compound	symmetry	system	method	ΔEf [eV]
MgZn₅O₆	R3, No. 146	neutral O vacancy (site 4 of 4), 24 atoms per supercell, pure elements as reference	MACE-MPA-0 (machine-learned potential)	4.3
Ga2AlN3	P63mc	neutral Li interstitial, 48-atom cell, from the pure elements	DFT-PBEsol	2.5